Calculated properties

CaYCo4P4 (P4/mmm) by DFT (r2SCAN) -> unscreened Drude plasma energy 4.05 eV, minimum unscreened ħω_p over polarizations 3.80 eV, lowest plasmon excitation energy 18.65 eV, solar absorptivity of the opaque material 50 %, visible transmittance T_vis at a film thickness of 10 nm 31 %, hyperbolic bandwidth 0.00 eV
CaNiIrP2 (I-4m2) by DFT (r2SCAN) -> unscreened Drude plasma energy 3.45 eV, minimum unscreened ħω_p over polarizations 3.03 eV, lowest plasmon excitation energy 17.46 eV, solar absorptivity of the opaque material 48 %, visible transmittance T_vis at a film thickness of 10 nm 33 %, hyperbolic bandwidth 0.00 eV
Ti2VFe (P4/mmm) by DFT (r2SCAN) -> unscreened Drude plasma energy 2.99 eV, minimum unscreened ħω_p over polarizations 2.75 eV, lowest plasmon excitation energy 9.71 eV, solar absorptivity of the opaque material 44 %, visible transmittance T_vis at a film thickness of 10 nm 18 %, hyperbolic bandwidth 0.00 eV
VMo2Si (P42/mmc) by DFT (r2SCAN) -> unscreened Drude plasma energy 4.52 eV, minimum unscreened ħω_p over polarizations 4.25 eV, lowest plasmon excitation energy 22.02 eV, solar absorptivity of the opaque material 38 %, visible transmittance T_vis at a film thickness of 10 nm 12 %, hyperbolic bandwidth 0.00 eV
ScGa6 (P4/nbm) by DFT (r2SCAN) -> unscreened Drude plasma energy 4.67 eV, minimum unscreened ħω_p over polarizations 3.39 eV, lowest plasmon excitation energy 14.17 eV, Q_LSP (−ε′/ε″) at 633 nm 0.10, solar absorptivity of the opaque material 33 %, visible transmittance T_vis at a film thickness of 10 nm 11 %
SrIrGe (P63/mmc) by DFT (r2SCAN) -> unscreened Drude plasma energy 4.98 eV, minimum unscreened ħω_p over polarizations 2.44 eV, lowest plasmon excitation energy 13.81 eV, Q_LSP (−ε′/ε″) at 633 nm 0.16, solar absorptivity of the opaque material 44 %
Zr2RhIr3Si4 (P-4m2) by DFT (r2SCAN) -> unscreened Drude plasma energy 3.72 eV, minimum unscreened ħω_p over polarizations 2.51 eV, lowest plasmon excitation energy 21.48 eV, solar absorptivity of the opaque material 48 %, visible transmittance T_vis at a film thickness of 10 nm 24 %, hyperbolic bandwidth 0.00 eV
BaAg3In4 (P4/mmm) by DFT (r2SCAN) -> unscreened Drude plasma energy 5.72 eV, minimum unscreened ħω_p over polarizations 3.89 eV, lowest plasmon excitation energy 9.75 eV, Q_LSP (−ε′/ε″) at 633 nm 1.5, solar absorptivity of the opaque material 27 %, visible transmittance T_vis at a film thickness of 10 nm 34 %
BaAg2AuIn (Imm2) by DFT (r2SCAN) -> unscreened Drude plasma energy 4.91 eV, minimum unscreened ħω_p over polarizations 4.11 eV, Q_LSP (−ε′/ε″) at 633 nm 1.2, solar absorptivity of the opaque material 31 %, visible transmittance T_vis at a film thickness of 10 nm 40 %, hyperbolic bandwidth 0.00 eV
Ca2AgAl7 (P4mm) by DFT (r2SCAN) -> unscreened Drude plasma energy 4.19 eV, minimum unscreened ħω_p over polarizations 1.30 eV, lowest plasmon excitation energy 13.08 eV, solar absorptivity of the opaque material 39 %, visible transmittance T_vis at a film thickness of 10 nm 14 %, hyperbolic bandwidth 0.19 eV
TaMnFeCo (F-43m) by DFT (r2SCAN) -> unscreened Drude plasma energy 3.62 eV, lowest plasmon excitation energy 17.09 eV, solar absorptivity of the opaque material 44 %, visible transmittance T_vis at a film thickness of 10 nm 15 %, average imaginary part of the interband relative permittivity (800–2500 nm) 29
Hf3Fe2Zn3 (P-62m) by DFT (r2SCAN) -> unscreened Drude plasma energy 3.48 eV, minimum unscreened ħω_p over polarizations 2.01 eV, lowest plasmon excitation energy 16.14 eV, Q_LSP (−ε′/ε″) at 633 nm 0.21, solar absorptivity of the opaque material 39 %, visible transmittance T_vis at a film thickness of 10 nm 23 %
CaMgGa2 (Pnma) by DFT (r2SCAN) -> unscreened Drude plasma energy 3.43 eV, minimum unscreened ħω_p over polarizations 2.96 eV, lowest plasmon excitation energy 12.36 eV, solar absorptivity of the opaque material 43 %, visible transmittance T_vis at a film thickness of 10 nm 28 %, hyperbolic bandwidth 0.00 eV
Ag8Se (I4/mmm) by DFT (r2SCAN) -> unscreened Drude plasma energy 4.01 eV, Q_LSP (−ε′/ε″) at 633 nm 0.45, solar absorptivity of the opaque material 36 %, visible transmittance T_vis at a film thickness of 10 nm 28 %, hyperbolic bandwidth 0.00 eV, average imaginary part of the interband relative permittivity (800–2500 nm) 42
NiAs-type BeTe (P63/mmc) by DFT (r2SCAN) -> unscreened Drude plasma energy 2.45 eV, minimum unscreened ħω_p over polarizations 2.10 eV, lowest plasmon excitation energy 17.95 eV, solar absorptivity of the opaque material 57 %, visible transmittance T_vis at a film thickness of 10 nm 15 %, hyperbolic bandwidth 0.00 eV
Y6Rh5Ga (Immm) by DFT (r2SCAN) -> unscreened Drude plasma energy 4.36 eV, minimum unscreened ħω_p over polarizations 4.05 eV, lowest plasmon excitation energy 11.36 eV, Q_LSP (−ε′/ε″) at 633 nm 0.56, solar absorptivity of the opaque material 40 %, visible transmittance T_vis at a film thickness of 10 nm 47 %
HfPoS (P3m1) by r2SCAN+rVV10 -> unscreened Drude plasma energy 1.94 eV, minimum unscreened ħω_p over polarizations 0.46 eV, lowest plasmon excitation energy 0.51 eV, width of the transparency window above the plasmon 0.15 eV, solar absorptivity of the opaque material 58 %, visible transmittance T_vis at a film thickness of 10 nm 58 %
Zn11In3 (Immm) by DFT (r2SCAN) -> unscreened Drude plasma energy 8.70 eV, minimum unscreened ħω_p over polarizations 8.31 eV, lowest plasmon excitation energy 11.66 eV, Q_LSP (−ε′/ε″) at 633 nm 2.6, solar absorptivity of the opaque material 10 %, visible transmittance T_vis at a film thickness of 10 nm 14 %
Y8GaTe4Se3 (R-3m) by r2SCAN+rVV10 -> unscreened Drude plasma energy 2.73 eV, minimum unscreened ħω_p over polarizations 2.10 eV, lowest plasmon excitation energy 15.94 eV, Q_LSP (−ε′/ε″) at 633 nm 0.01, solar absorptivity of the opaque material 55 %, visible transmittance T_vis at a film thickness of 10 nm 57 %
ordered YTe0.25S0.75 (P63/mmc) by DFT (r2SCAN) -> unscreened Drude plasma energy 2.58 eV, minimum unscreened ħω_p over polarizations 1.64 eV, lowest plasmon excitation energy 17.50 eV, Q_LSP (−ε′/ε″) at 633 nm 1.6, solar absorptivity of the opaque material 37 %, visible transmittance T_vis at a film thickness of 10 nm 61 %
Sc4PdSnO (Cmcm) by DFT (r2SCAN) -> unscreened Drude plasma energy 1.26 eV, minimum unscreened ħω_p over polarizations 0.87 eV, lowest plasmon excitation energy 9.12 eV, solar absorptivity of the opaque material 50 %, visible transmittance T_vis at a film thickness of 10 nm 28 %, hyperbolic bandwidth 0.00 eV
MgRh3In3 (R-3m) by DFT (r2SCAN) -> unscreened Drude plasma energy 3.88 eV, minimum unscreened ħω_p over polarizations 3.80 eV, lowest plasmon excitation energy 12.43 eV, Q_LSP (−ε′/ε″) at 633 nm 0.44, solar absorptivity of the opaque material 40 %, visible transmittance T_vis at a film thickness of 10 nm 30 %
SrZn2Bi2 (I4/mmm) by r2SCAN+rVV10 -> unscreened Drude plasma energy 6.01 eV, minimum unscreened ħω_p over polarizations 1.45 eV, lowest plasmon excitation energy 11.80 eV, solar absorptivity of the opaque material 39 %, visible transmittance T_vis at a film thickness of 10 nm 22 %, hyperbolic bandwidth 1.08 eV
Mn2Se3 (R-3m) by r2SCAN+rVV10 -> unscreened Drude plasma energy 2.89 eV, minimum unscreened ħω_p over polarizations 2.13 eV, lowest plasmon excitation energy 18.96 eV, Q_LSP (−ε′/ε″) at 633 nm 0.17, solar absorptivity of the opaque material 51 %, visible transmittance T_vis at a film thickness of 10 nm 54 %
ω-Nb by DFT (r2SCAN) -> unscreened Drude plasma energy 6.57 eV, minimum unscreened ħω_p over polarizations 5.65 eV, lowest plasmon excitation energy 20.53 eV, Q_LSP (−ε′/ε″) at 633 nm 0.31, solar absorptivity of the opaque material 30 %, visible transmittance T_vis at a film thickness of 10 nm 15 % [measured: Nb (Im-3m): plasma energy = 7.21 eV (from infrared Drude fit, optical)]
GeIrS4 (C2/m) by r2SCAN+rVV10 -> unscreened Drude plasma energy 2.67 eV, minimum unscreened ħω_p over polarizations 1.67 eV, lowest plasmon excitation energy 1.22 eV, width of the transparency window above the plasmon 0.00 eV, solar absorptivity of the opaque material 68 %, visible transmittance T_vis at a film thickness of 10 nm 64 %
AgAu4 (C2/m) by DFT (r2SCAN) -> unscreened Drude plasma energy 8.31 eV, minimum unscreened ħω_p over polarizations 7.86 eV, Q_LSP (−ε′/ε″) at 633 nm 6.6, solar absorptivity of the opaque material 19 %, visible transmittance T_vis at a film thickness of 10 nm 63 %, hyperbolic bandwidth 0.00 eV
TaNb14Mo (P4/mmm) by DFT (r2SCAN) -> unscreened Drude plasma energy 7.79 eV, lowest plasmon excitation energy 10.54 eV, Q_LSP (−ε′/ε″) at 633 nm 0.11, solar absorptivity of the opaque material 31 %, visible transmittance T_vis at a film thickness of 10 nm 21 %, hyperbolic bandwidth 0.00 eV
TaPdCu (P-6m2) by DFT (r2SCAN) -> unscreened Drude plasma energy 5.98 eV, minimum unscreened ħω_p over polarizations 5.51 eV, lowest plasmon excitation energy 14.42 eV, solar absorptivity of the opaque material 40 %, visible transmittance T_vis at a film thickness of 10 nm 16 %, hyperbolic bandwidth 0.00 eV
FeCo3 (P4/mmm) by DFT (r2SCAN) -> unscreened Drude plasma energy 7.11 eV, minimum unscreened ħω_p over polarizations 6.67 eV, lowest plasmon excitation energy 12.06 eV, Q_LSP (−ε′/ε″) at 633 nm 0.38, solar absorptivity of the opaque material 31 %, visible transmittance T_vis at a film thickness of 10 nm 20 %
TiCr4Al (F-43m) by DFT (r2SCAN) -> unscreened Drude plasma energy 4.09 eV, lowest plasmon excitation energy 20.06 eV, Q_LSP (−ε′/ε″) at 633 nm 0.10, solar absorptivity of the opaque material 34 %, visible transmittance T_vis at a film thickness of 10 nm 12 %, average imaginary part of the interband relative permittivity (800–2500 nm) 57
Y3Ag3Ga8 (Immm) by DFT (r2SCAN) -> unscreened Drude plasma energy 3.03 eV, minimum unscreened ħω_p over polarizations 2.33 eV, lowest plasmon excitation energy 13.64 eV, solar absorptivity of the opaque material 40 %, visible transmittance T_vis at a film thickness of 10 nm 15 %, hyperbolic bandwidth 0.00 eV